Calculated properties

When Bi4Ti3O12 in C2/m is calculated with r2SCAN, the average partial charge on bismuth by Bader partitioning is 1.98 e, the average partial charge on titanium by Bader partitioning is 2.33 e and the average partial charge on oxygen by Bader partitioning is -1.24 e.
We ran r2SCAN on orthorhombic mercury(II) metavanadate (HgV2O6) in #61 and found that its average partial charge on mercury by Bader partitioning is 1.19 e, its average partial charge on vanadium by Bader partitioning is 2.32 e and its average partial charge on oxygen by Bader partitioning is -0.97 e.
We ran r2SCAN+rVV10 on triclinic C16H12FIO3S in #2 and found that its average partial charge on carbon by Bader partitioning is 0.06 e, its average partial charge on hydrogen by Bader partitioning is 0.08 e, its average partial charge on oxygen by Bader partitioning is -1.31 e, its average partial charge on sulfur by Bader partitioning is 2.70 e, its average partial charge on iodine by Bader partitioning is 0.08 e and its average partial charge on fluorine by Bader partitioning is -0.69 e.
We ran r2SCAN on Gd2(CN2)3 in R-3c and found that its average partial charge on gadolinium by Bader partitioning is 2.18 e, its average partial charge on carbon by Bader partitioning is 1.81 e and its average partial charge on nitrogen by Bader partitioning is -1.63 e.
When CuSb2F8 in C2/m is calculated with r2SCAN+U+rVV10, the average partial charge on copper by Bader partitioning is 1.46 e, the average partial charge on antimony by Bader partitioning is 2.29 e and the average partial charge on fluorine by Bader partitioning is -0.75 e.
When tetragonal Zr2Ni2AlBi in #122 is calculated with r2SCAN, the average partial charge on zirconium by Bader partitioning is 1.51 e, the average partial charge on nickel by Bader partitioning is -1.76 e, the average partial charge on aluminum by Bader partitioning is 1.13 e and the average partial charge on bismuth by Bader partitioning is -0.62 e.
When monoclinic C10H9N in #14 is calculated with r2SCAN+rVV10, the average partial charge on carbon by Bader partitioning is 0.08 e, the average partial charge on hydrogen by Bader partitioning is 0.06 e and the average partial charge on nitrogen by Bader partitioning is -1.29 e.
We ran r2SCAN on rhombohedral HfMnZn17 in #160 and found that its average partial charge on hafnium by Bader partitioning is 1.45 e, its average partial charge on manganese by Bader partitioning is 0.67 e and its average partial charge on zinc by Bader partitioning is -0.12 e.
When orthorhombic Ca5YPt6 in #65 is calculated with r2SCAN, the average partial charge on calcium by Bader partitioning is 1.37 e, the average partial charge on yttrium by Bader partitioning is 1.78 e and the average partial charge on platinum by Bader partitioning is -1.44 e.
We ran r2SCAN on tetragonal MgHf2Cu2 in #127 and found that its average partial charge on magnesium by Bader partitioning is 1.49 e, its average partial charge on hafnium by Bader partitioning is 1.21 e and its average partial charge on copper by Bader partitioning is -1.95 e.
We ran r2SCAN on tetragonal Ta4MoIr5 in #123 and found that its average partial charge on tantalum by Bader partitioning is 1.28 e, its average partial charge on molybdenum by Bader partitioning is 0.90 e and its average partial charge on iridium by Bader partitioning is -1.20 e.
We ran r2SCAN on MgIn2Ga3 in C2/c and found that its average partial charge on magnesium by Bader partitioning is 1.51 e, its average partial charge on indium by Bader partitioning is -0.18 e and its average partial charge on gallium by Bader partitioning is -0.39 e.
When CaNiIn4 in Cmcm is calculated with r2SCAN, the average partial charge on calcium by Bader partitioning is 1.36 e, the average partial charge on nickel by Bader partitioning is -0.69 e and the average partial charge on indium by Bader partitioning is -0.17 e.
We ran r2SCAN on trigonal YSc3C2Se2 in #156 and found that its average partial charge on yttrium by Bader partitioning is 1.82 e, its average partial charge on scandium by Bader partitioning is 1.76 e, its average partial charge on carbon by Bader partitioning is -2.21 e and its average partial charge on selenium by Bader partitioning is -1.34 e.
We ran r2SCAN+U on NiPt3O6 in Cmmm and found that its average partial charge on nickel by Bader partitioning is 1.36 e, its average partial charge on platinum by Bader partitioning is 1.40 e and its average partial charge on oxygen by Bader partitioning is -0.93 e.
We ran r2SCAN+rVV10 on RaGa2Po4 in I422 and found that its average partial charge on radium by Bader partitioning is 1.43 e, its average partial charge on gallium by Bader partitioning is 0.53 e and its average partial charge on polonium by Bader partitioning is -0.62 e.
When cubic Cs2PbZnBr6 in #225 is calculated with r2SCAN+rVV10, the average partial charge on cesium by Bader partitioning is 0.87 e, the average partial charge on lead by Bader partitioning is 1.20 e, the average partial charge on zinc by Bader partitioning is 1.10 e and the average partial charge on bromine by Bader partitioning is -0.67 e.
When hexagonal YNi6P4 in #187 is calculated with r2SCAN, the average partial charge on yttrium by Bader partitioning is 1.71 e, the average partial charge on nickel by Bader partitioning is 0.13 e and the average partial charge on phosphorus by Bader partitioning is -0.62 e.
We ran r2SCAN on Ca3RhSi3 in Cmcm and found that its average partial charge on calcium by Bader partitioning is 1.34 e, its average partial charge on rhodium by Bader partitioning is -1.22 e and its average partial charge on silicon by Bader partitioning is -0.93 e.
When monoclinic Sc6C2AsSe3 in #12 is calculated with r2SCAN, the average partial charge on scandium by Bader partitioning is 1.71 e, the average partial charge on carbon by Bader partitioning is -2.24 e, the average partial charge on arsenic by Bader partitioning is -1.70 e and the average partial charge on selenium by Bader partitioning is -1.36 e.
We ran r2SCAN on monoclinic Sr2CdRuO6 in #12 and found that its average partial charge on strontium by Bader partitioning is 1.64 e, its average partial charge on cadmium by Bader partitioning is 1.35 e, its average partial charge on ruthenium by Bader partitioning is 2.25 e and its average partial charge on oxygen by Bader partitioning is -1.15 e.
We ran r2SCAN+rVV10 on K2TeSe2 in Cmc21 and found that its average partial charge on potassium by Bader partitioning is 0.80 e, its average partial charge on tellurium by Bader partitioning is 0.17 e and its average partial charge on selenium by Bader partitioning is -0.89 e.
We ran r2SCAN+rVV10 on monoclinic KPdCl3 in #12 and found that its average partial charge on potassium by Bader partitioning is 0.87 e, its average partial charge on palladium by Bader partitioning is 0.67 e and its average partial charge on chlorine by Bader partitioning is -0.51 e.
When monoclinic Ba2Mg2Zn3 in #12 is calculated with r2SCAN, the average partial charge on barium by Bader partitioning is 0.92 e, the average partial charge on magnesium by Bader partitioning is 0.99 e and the average partial charge on zinc by Bader partitioning is -1.27 e.